First-principles data

Within HSE06, cubic double perovskite CrAgCs₂Br₆ is found to have a maximum absolute local magnetic moment on Cr (atomic-sphere integration) of 2.98 μ_B.
K₃CrP₂O₈ (C2/m, No. 12) was studied in HSE06, where its maximum absolute local magnetic moment on Cr (atomic-sphere integration) equals 2.48 μ_B.
Within HSE06, W₄MgO₁₂ (P1, No. 1) (remark: The relaxation evened out unequal bonds, which can close an insulator's gap, so this zero is probably false) is found to have a maximum absolute local magnetic moment on W (atomic-sphere integration) of 0.22 μ_B.
Within HSE06, PaAsSe (I4/mmm) is found to have a maximum absolute local magnetic moment on Pa (atomic-sphere integration) of 0.89 μ_B.
Within HSE06, cubic double perovskite TaCrSr₂O₆ is found to have a maximum absolute local magnetic moment on Cr (atomic-sphere integration) of 2.40 μ_B.
Within HSE06, MnInGaF6 (P312) is found to have a maximum absolute local magnetic moment on Mn (atomic-sphere integration) of 4.29 μ_B.
Within HSE06, Bi₂O₆As (P2₁/c, No. 14) is found to have a maximum absolute local magnetic moment on O (atomic-sphere integration) of 0.41 μ_B.
Within HSE06, FeBrCl₂ (Imma, No. 74) is found to have a maximum absolute local magnetic moment on Fe (atomic-sphere integration) of 3.96 μ_B, a maximum absolute local magnetic moment on Br (atomic-sphere integration) of 0.22 μ_B and a maximum absolute local magnetic moment on Cl (atomic-sphere integration) of 0.18 μ_B.
FeBi₂CaO₆ (R3, No. 146) was studied in HSE06, where its maximum absolute local magnetic moment on Fe (atomic-sphere integration) equals 3.99 μ_B, its maximum absolute local magnetic moment on O (atomic-sphere integration) equals 0.23 μ_B and its maximum absolute local magnetic moment on Bi (atomic-sphere integration) equals 0.12 μ_B.
MoVO₂ (Pc, No. 7) was studied in HSE06, where its maximum absolute local magnetic moment on Mo (atomic-sphere integration) equals 1.74 μ_B and its maximum absolute local magnetic moment on V (atomic-sphere integration) equals 1.53 μ_B.
NiN₃O₉ (Ima2, No. 46) was studied in HSE06, where its maximum absolute local magnetic moment on Ni (atomic-sphere integration) equals 1.48 μ_B.
CdMn2Br6 (P-31m) was studied in HSE06, where its maximum absolute local magnetic moment on Mn (atomic-sphere integration) equals 4.57 μ_B.
alpha-CoI₂ (P-3m1, No. 164) was studied in HSE06, where its maximum absolute local magnetic moment on Co (atomic-sphere integration) equals 2.64 μ_B and its maximum absolute local magnetic moment on I (atomic-sphere integration) equals 0.11 μ_B.
Within HSE06, Sr3CuFe2O8 (Pmm2) is found to have a maximum absolute local magnetic moment on Fe (atomic-sphere integration) of 3.55 μ_B and a maximum absolute local magnetic moment on Cu (atomic-sphere integration) of 0.42 μ_B.
Within HSE06, Mn₃CdBr₈ (R-3m, No. 166) is found to have a maximum absolute local magnetic moment on Mn (atomic-sphere integration) of 4.57 μ_B.
U₃Na₉Si₄O₂₀F₂ (P2/m, No. 10) was studied in HSE06, where its maximum absolute local magnetic moment on U (atomic-sphere integration) equals 0.78 μ_B.
Li2CuRhF8 (Cmmm) was studied in HSE06, where its maximum absolute local magnetic moment on Cu (atomic-sphere integration) equals 0.81 μ_B and its maximum absolute local magnetic moment on Rh (atomic-sphere integration) equals 0.61 μ_B.
Experimentally, Fe3O4 (Fd-3m) has an ordered moment of 3.7 μB (powder, for Fe, 298 K, B (octahedral) site, room temperature uncertain). Within HSE06, Fe₃O₄ (P2/m, No. 10) is found to have a maximum absolute local magnetic moment on Fe (atomic-sphere integration) of 4.02 μ_B and a maximum absolute local magnetic moment on O (atomic-sphere integration) of 0.26 μ_B.
CrBaCsO₄ (P2₁/m, No. 11) was studied in HSE06, where its maximum absolute local magnetic moment on Cr (atomic-sphere integration) equals 0.77 μ_B.
Within HSE06, BaLi₂Rb₂F₇ (I4/mmm, No. 139) is found to have a maximum absolute local magnetic moment on F (atomic-sphere integration) of 0.24 μ_B.
PdTaF6 (C2/m) was studied in HSE06, where its maximum absolute local magnetic moment on Pd (atomic-sphere integration) equals 0.83 μ_B.
Ti₄CeCa₃O₁₂ (Pm, No. 6) was studied in HSE06, where its maximum absolute local magnetic moment on Ce (atomic-sphere integration) equals 0.92 μ_B and its maximum absolute local magnetic moment on Ti (atomic-sphere integration) equals 0.18 μ_B.